| compound | space group | case | theory | surface energy [J/m²] |
|---|---|---|---|---|
| lanthanum thorium silicide La$_{3}$Th$_{3}$Si$_{4}$ | Amm2, orthorhombic | (013)-oriented surface | DFT-r2SCAN | 1.23 |